r2SCAN+rVV10 predicts that manganese chromium telluride (Mn$_3$Cr$_3$Te$_8$) (space group R-3m) has an average QTAIM charge of Mn of 0.96 e, an average QTAIM charge of Cr of 1.03 e and an average QTAIM charge of Te of -0.75 e.